DFT results

Q: What does r²SCAN give for tetragonal YOF?
A: The isochoric heat capacity (50 K) is 8.7 J/(mol K), the isochoric heat capacity (100 K) is 27.3 J/(mol K), the isochoric heat capacity (200 K) is 51.3 J/(mol K), the isochoric heat capacity (298 K) is 61.8 J/(mol K), the isochoric heat capacity (600 K) is 71.1 J/(mol K) and the isochoric heat capacity (1000 K) is 73.5 J/(mol K).

Q: What does r²SCAN, quasi-harmonic to first order, at constant pressure, with the electrons' part, if any give for wolframite-type ScTaO₄ [P2/c]?
A: The heat capacity at constant pressure at 300 K by r2SCAN is 112.8 J/(mol K).